Computed values

Th2MnN3 in #71 was studied in DFT-PBEsol, where its electronic mean free path λ at T = 300 K weighted by contribution to the current equals 11 nm and its absolute spin polarisation of the current equals 0.0 %.
Within DFT-PBEsol, C15 Co2Yb is found to have an electronic mean free path λ at T = 300 K weighted by contribution to the current of 18 nm and a transport spin polarization P (majority minus minority) of 87 %.
CuAu-type PtNi was studied in DFT-PBEsol, where its electronic mean free path λ at T = 300 K weighted by contribution to the current equals 24 nm and its transport spin polarization P (majority minus minority) equals 56 %.
Within DFT-PBEsol, Fe2Sr3O7 in #139 is found to have an electronic mean free path λ at T = 300 K weighted by contribution to the current of 5.7 nm and an absolute spin polarisation of the current of 0.0 %.